DFT results

Compound	Method	Unit-cell volume (Z = 1) [Å³]
cubic barium cerium oxide	r2SCAN meta-GGA	87.80